YNi6Sn6 (Immm) by r²SCAN → energy of formation -0.3 eV per atom
HfTa4W5 (P4/mmm) by GGA-PBEsol → energy of formation 0.0 eV per atom
GeRuS (Pmn21) by r2SCAN+rVV10 → energy of formation -0.5 eV per atom
Y2PtIn3 (Pmm2) by r²SCAN → energy of formation -0.8 eV per atom